First-principles data

Formula, Space group, Functional, Remark, Result
intermetallic Rh2NbGa, "Fm-3m, #225", DFT-PBE, -, conventional cell volume (16 atoms) 243.7 Å³
intermetallic TiWRu2, "P4/mmm, #123", DFT-PBE, -, conventional cell volume (4 atoms) 59.29 Å³; volume per atom 14.82 Å³
tantalum aluminum carbide Ta4AlC3, "P63/mmc, #194", DFT-PBEsol, -, conventional cell volume (16 atoms) 202.0 Å³; volume per atom 12.63 Å³
indium sulfide In2S, "R-3m, #166", DFT (r2SCAN), -, conventional cell volume (hexagonal axes) 454.7 Å³; number of atoms in the cell 18; volume per atom 25.26 Å³
rubidium platinum phosphide Rb2PtP2, "Cmcm, #63", r²SCAN+rVV10, -, conventional cell volume (20 atoms) 564.4 Å³; volume per atom 28.22 Å³
intermetallic ZrFeCo4, "F-43m, #216", DFT (r2SCAN), -, conventional cell volume (24 atoms) 305.8 Å³; volume per atom 12.74 Å³
Cs2Ti2GeO7, P-421m, r²SCAN+rVV10, -, conventional cell volume (Z = 2) 454.8 Å³; volume per atom 18.95 Å³
intermetallic TiW2, "I4/mmm, #139", DFT (r2SCAN), -, conventional cell volume (Z = 2) 95.58 Å³
yttrium germanide YGe2, "P6/mmm, #191", r²SCAN-L, -, conventional cell volume (3 atoms) 65.08 Å³
barium molybdenum tungsten oxide BaMoWO6, "P312, #149", PET-OMat-S (machine-learned potential), -, conventional cell volume (Z = 1) 146.1 Å³
CsEuAt3, "Cmcm, #63", r²SCAN+rVV10, -, conventional cell volume (Z = 4) 975.4 Å³; volume per atom 48.77 Å³
hafnium zirconium oxide HfZrO4, "P-4m2, #115", PET-MAD-S 1.6+D3(BJ) (machine-learned potential), -, conventional cell volume (6 atoms) 66.63 Å³
In5PAs3Sb, "R3m, #160", vdW-DF3-opt2, -, conventional cell volume (hexagonal axes) 888.2 Å³; number of atoms in the cell 30; volume per atom 29.61 Å³
intermetallic Y2Pt2In, "P4/mbm, #127", DFT (r2SCAN), -, conventional cell volume (10 atoms) 219.8 Å³
W2Mn2CS, "Pmn21, #31", DFT-PBE, doubtful, conventional cell volume (Z = 2) 139.7 Å³
hafnium titanium oxide Hf3TiO8, "I-42m, #121", DFT (r2SCAN), -, conventional cell volume 261.4 Å³; number of formula units Z 2; volume per atom 10.89 Å³
Li2NiO2, R-3m, DFT (r2SCAN), -, "conventional cell volume (hexagonal axes, 15 atoms) 154.4 Å³; volume per atom 10.29 Å³"
delafossite LaCuO2, "R-3m, #166", DFT (r2SCAN), -, "conventional cell volume (hexagonal axes, 12 atoms) 219.0 Å³; volume per atom 18.25 Å³"
Pb2TeS, P4/mmm, PET-OMat-S (machine-learned potential), -, conventional cell volume 126.2 Å³; number of atoms in the cell 4
Na3I2Br, "P-6m2, #187", PET-OMat-S (machine-learned potential), -, conventional cell volume 196.3 Å³; number of formula units Z 1
spinel MnCr2S4, -, BLYP, -, conventional cell volume 1072 Å³; number of formula units Z 8
MgZnSc4O8, F-43m, MACE-MPA-0+D3(BJ) (machine-learned potential), -, conventional cell volume 671.7 Å³; number of formula units Z 4
magnesium zinc selenide Mg4ZnSe5, "R3m, #160", vdW-DF2, -, conventional cell volume (hexagonal axes) 839.4 Å³; number of formula units Z 3
intermetallic CaPdAuBi, "F-43m, #216", DFT (r2SCAN), -, conventional cell volume (16 atoms) 347.2 Å³